compound, symmetry, theory, remark, net magnetic moment [μB/formula unit]
LuMoI2Cl4, Pmma, r²SCAN+U, -, 0.00
skutterudite iridium triarsenide, -, r²SCAN, -, 0.00
CrI2Br, C2/m, r²SCAN+U+rVV10, -, 3.0
hexagonal Ga3NiSc2, P63/mmc, r²SCAN, -, 0.97
cubic Ru2Lu2O7, Fd-3m, r²SCAN, other calculations of this phase find no net moment, 4.00
orthorhombic VCuF8, Cmmm, r²SCAN+U, -, 0.00
tetragonal CuBa2O2Cl2, I4/mmm, r²SCAN+rVV10, -, 0.00
monoclinic SnMgNa2Te4, C2, r²SCAN+rVV10, -, 0.00
tetragonal InTi2Hf, P4/mmm, r²SCAN, -, 0.00
tetragonal Mn8Zn3NiO16, P-4m2, r²SCAN, another spin order may be lower, 2.02
TiPd6Ge6, P6/mmm, PBEsol+SOC, another spin order may be lower, 0.98
trigonal Mn3CrTe4, P-3m1, GGA-PBEsol, not the ground state; doubtful, 14.33
monoclinic ReSnSe4, P2/m, GGA-PBE, another spin order may be lower, 1.00
monoclinic C10H8Cl4N2Re, Pc, r²SCAN+rVV10, -, 0.00
orthorhombic CrAgO4, Cmcm, r²SCAN+U, -, 0.00
tetragonal NpBiN, P4/nmm, r²SCAN, -, 3.41
tetragonal bismuth ferrite, -, PBEsol+SOC, -, 0.00
orthorhombic CaNaSbO4, Pmc21, r²SCAN, -, 0.00
orthorhombic VGaO3, Cmcm, r²SCAN+U, -, 0.00
cubic Pt2Cd2O7, Fd-3m, r²SCAN, -, 0.00
rhombohedral CrCo2AsO6, R3, r²SCAN+U, -, 3.0
tetragonal YLaSb, I4/mmm, r²SCAN+rVV10, -, 1.64
Ba3Ti2GeO9, C2, r²SCAN, -, 0.00
orthorhombic CrAuSiO4, Pnma, PBE+U, another spin order may be lower, 3.00
cubic ZnCu2Hf, Fm-3m, r²SCAN, -, 0.00
monoclinic Ti3FeMnO8, Cm, SOGGA, not the ground state, 9.00
orthorhombic Cu6Ni6Ag2Co, Fmm2, r²SCAN, another spin order may be lower, 5.85
LiSbS2, P21/m, r²SCAN+rVV10, -, 0.00
cubic Bi12GeO20, I23, HSEsol, -, 0.00
Be3Sb2P4, C2/m, r²SCAN+rVV10, -, 0.00
rhombohedral AlCo8Zr3, R3m, r²SCAN, -, 9.08
rhombohedral MgAgYTe3, R3m, r²SCANh, -, 0.00